{"compound": "Mg5Si3", "space_group": "I4/mcm", "method": "r2SCAN meta-GGA", "plasma frequency [eV]": 3.28, "rms Fermi velocity [×10⁵ m/s]": 5.28, "resistivity times mean free path [×10⁻¹⁶ Ω m²]": 26.0, "lowest plasma frequency [eV]": 2.39, "highest plasma frequency [eV]": 3.65, "resistivity times mean free path along best axis [×10⁻¹⁶ Ω m²]": 21.6}